Simulation summary

formula & space group & theory & remark & E_form [eV atom⁻¹] \\
\hline
Ba2RuRhGe2 & P-4m2 & HSE06 & doubtful: it relaxed to a cell whose proportions differ from the given one's by over 8% & -0.69 \\